SCAN+rVV10 run on Au2 Si1 Te3 (space group No. 36) finished: unit-cell volume (Z = 4) = 719.1 Å³, volume per atom = 29.96 Å³
r2SCANh run on wurtzite zinc selenide finished: unit-cell volume = 91.04 Å³, number of atoms in the cell = 4
HSE06 hybrid DFT run on Cu2 O5 Y2 (space group No. 62) finished: unit-cell volume = 497.2 Å³, number of formula units Z = 4, volume per atom = 13.81 Å³
r2SCAN meta-GGA run on H4 Mg2 Pd1 (space group No. 139) finished: unit-cell volume (14 atoms) = 126.7 Å³
r2SCAN meta-GGA run on C3 Hf2 Zr2 (space group No. 12) finished: unit-cell volume (Z = 2) = 204.5 Å³
r2SCAN meta-GGA run on Cd1 Sb4 Te1 Tl4 (space group No. 160) finished: unit-cell volume (hexagonal axes, 30 atoms) = 1116 Å³
PET-MAD-S 1.6 (machine-learned potential) run on Nb5 P6 Ta1 (space group No. 8) finished: unit-cell volume = 382.6 Å³, number of formula units Z = 2
GGA-PBEsol run on Ir1 Sb1 Se1 (space group No. 31) finished: unit-cell volume = 123.1 Å³, number of atoms in the cell = 6